## NaMg14Nb [P-6m2]
PET-OMAD-S (machine-learned potential) results
cell volume (Z = 1): 351.9 Å³